Simulation summary

crystal  space group  method  net moment [μB/formula unit]
Cs$_{4}$TcSiS$_{6}$  #1  r2SCAN+rVV10  0.00